Computed values

[r²SCAN] KLiCdO2 in C2/m, monoclinic: E_form = -1.50 eV/atom
[r²SCAN] cuprosklodowskite (CuU2Si2O10(OH)2·6H2O): E_form = -1.82 eV/atom
[r²SCAN] Cs2LaF5 in Pnma: E_form = -3.71 eV/atom
[r²SCAN] Ta2Mn3Ni in R-3m: E_form = -0.12 eV/atom
[r2SCAN+rVV10] Fr2RaSrBi2 in Pmc21, orthorhombic: E_form = -0.84 eV/atom
[r²SCAN] K2Na2Sr2Hg2BiSbAs2 in Pm, monoclinic: E_form = -0.74 eV/atom
[r2SCAN+rVV10] TlMn3S6 in P-3m1: E_form = -0.75 eV/atom
[r2SCAN+rVV10] CaSnF6 in R-3, rhombohedral: E_form = -3.35 eV/atom
[r2SCAN+U+rVV10] FeH2I5 in P21/m, monoclinic: E_form = -0.07 eV/atom
[r2SCAN+rVV10] C12H18Cl2N2O2 in P-1: E_form = -0.29 eV/atom
[r2SCAN+U+rVV10] NiSb2F8·6H2O in P21/c, monoclinic: E_form = -1.62 eV/atom
[r²SCAN] Hf2InB in R-3m, rhombohedral: E_form = -0.51 eV/atom
[PBEsol+SOC] BaYCa2Pt in P4/mmm (remark: doubtful: it includes the strain energy of another functional's geometry): E_form = -0.40 eV/atom
[r2SCAN+rVV10] CoNi2P in I-4, tetragonal: E_form = -0.35 eV/atom
[BLYP] Y2AuZn in Fm-3m, cubic: E_form = -0.67 eV/atom
[r2SCAN+SOC] Cd4S3 in R-3m, rhombohedral (remark: doubtful: it includes the strain energy of another functional's geometry): E_form = -0.54 eV/atom
[r²SCAN] CaRh in Cmcm, orthorhombic: E_form = -0.30 eV/atom
[r2SCAN+rVV10] Sc6CoSb2 in P-62m, hexagonal: E_form = -0.66 eV/atom
[r²SCAN] Sr3AgBiO6 in R-3c, rhombohedral: E_form = -2.08 eV/atom
[r2SCAN+rVV10] MgNiIr in Imma, orthorhombic: E_form = -0.24 eV/atom
[r2SCANh] SrBi2O6 in P-31m: E_form = -1.45 eV/atom
[r²SCAN] Ag2Al2Se3S in C2, monoclinic: E_form = -0.79 eV/atom
[LDA] CdZn2S3 in Cc, monoclinic (remark: doubtful: it includes the strain energy of another functional's geometry): E_form = -0.79 eV/atom
[LDA] CaPbTl2Se2Br2 in R3m, rhombohedral, 2 + 2 superlattice (remark: doubtful: it includes the strain energy of another functional's geometry): E_form = -1.19 eV/atom
[HSE06] Pd2AgAl in P4/mmm, tetragonal: E_form = -0.75 eV/atom
[r²SCAN] Li3GeF7 in Cm, monoclinic: E_form = -2.93 eV/atom
[r2SCAN+rVV10] C12H11NO2S2 in P-1: E_form = -0.10 eV/atom
[r2SCAN+rVV10] V3PdSb3 in C2/c: E_form = -0.29 eV/atom
[optB88-vdW] HfTiZr2S6Se2 in Cm, monoclinic (remark: doubtful: it includes the strain energy of another functional's geometry): E_form = -1.62 eV/atom
[r2SCAN+rVV10] Mg20Sb13 in P-3, trigonal: E_form = -0.45 eV/atom
[r²SCAN] YSc2Zn6 in P6/mmm, hexagonal: E_form = -0.40 eV/atom
[r²SCAN] LaCoNb2O7Cl in P4/mmm, tetragonal: E_form = -2.76 eV/atom